Computed values

r²SCAN run on NpPd3 [Pm-3m] finished: largest sphere-integrated spin magnetic moment = 3.23 μB [experiment: ordered moment 2 μB (for Np, 4.2 K)]
r2SCAN+rVV10 run on SbTe2 [Cmce, orthorhombic] finished: orbital-resolved DOS at EF for Sb 5s (eV⁻¹ per Sb atom) = 0.14, orbital-resolved DOS at EF for Sb 5p (eV⁻¹ per Sb atom) = 0.12, orbital-resolved DOS at EF for Te 5s (eV⁻¹ per Te atom) = 0.019, orbital-resolved DOS at EF for Te 5p (eV⁻¹ per Te atom) = 0.57
r2SCAN+rVV10 with HSE06 band edges run on Ba13Sn8Si6As22 [I-42m, tetragonal], P-for-Si substitution, 4d site at (0, 0.5, 0.25), at the chemical potential limit giving the lowest defect formation energy (remark: further charges may be stable) finished: ΔEf(q = +1) with the Fermi energy at the VBM = 0.20 eV, ΔEf(q = -1) with the Fermi energy at the VBM = 2.33 eV
r2SCAN+rVV10 run on K4CuAuSb2 [C2/m] finished: formation energy = -0.5 eV per atom
r²SCAN run on CePt5Sb [P-1, triclinic] finished: Pt–Sb nearest-neighbor distance = 2.53 Å, shortest Pt–Pt bond length = 2.71 Å, Ce–Pt nearest-neighbor distance = 3.07 Å
r2SCAN+rVV10 run on amorphous Si56B24Sr20 oxide (remark: a learned potential made the glass) finished: harmonic specific heat at 100 K = 0.265 J/g·K, harmonic specific heat at 150 K = 0.389 J/g·K, harmonic specific heat at 200 K = 0.491 J/g·K, harmonic specific heat at 250 K = 0.577 J/g·K, harmonic specific heat at 300 K = 0.649 J/g·K, harmonic specific heat at 400 K = 0.760 J/g·K
r2SCAN+rVV10 run on Fm-3m BaS(100) covered by Cmce Ba5Sb4(001) finished: ideal work of separation = 0.502 J/m^2, shortest interatomic distance across the interface = 3.11 Å, dipole-induced potential shift at the interface = -0.241 eV
sX-LDA run on Cd2HgTe3 [P3m1, trigonal] finished: calculated lowest direct bandgap = 0.573 eV
r²SCAN run on Na3SnSi3O9F [C2/m] finished: calculated volume deformation potential of the minimum direct band gap = -5.42 eV, bulk modulus B = 71.7 GPa
r2SCAN+rVV10 run on I41/a SrMoO4(001) covered by Pa-3 RuS2(100) finished: ideal work of separation = 1.26 J/m^2, shortest interatomic distance across the interface = 2.23 Å, dipole-induced potential shift at the interface = 0.76 eV
WC run on SrCuSn [P4/nmm, tetragonal] (remark: doubtful: it includes the strain energy of another functional's geometry) finished: formation energy = -0.4 eV per atom
r²SCAN run on Ti3MoN5 [C2/m] finished: volume per atom = 10 A^3/atom